Computed values

CuCdO₂ (space group P2₁/c), start: HSE06 / spin-polarised G0W0 from HSE06 (with r2SCAN+U's spin-orbit coupling added) / SOC-corrected G₀W₀ bandgap (HSE06 starting point) 2.01 eV / conduction-band-edge exchange splitting ΔEex (G₀W₀/HSE06 + SOC) 0.00 eV / HSE06+G0W0+SOC energy of the lowest empty d level relative to the conduction band minimum 1.66 eV
CoAl₂O₄ spinel, start: HSE06 / spin-polarised G0W0 from HSE06 (with r2SCAN+U's spin-orbit coupling added) / SOC-corrected G₀W₀ bandgap (HSE06 starting point) 6.13 eV / conduction-band-edge exchange splitting ΔEex (G₀W₀/HSE06 + SOC) 0.00 eV / HSE06+G0W0+SOC energy of the lowest empty d level relative to the conduction band minimum 0.51 eV